Simulation summary

NaAsTe2 [No. 4], gap: HSE06, wavelength: 1550, thickness: 500 by r2SCAN with spin-orbit coupling, by independent particles and with the shift to HSE06's gap, at 1550 nm → refractive index at 1550 nm including spin-orbit coupling (for photon energies below the direct gap) 3.67, birefringence at 1550 nm (if below the direct band gap, with SOC) 0.467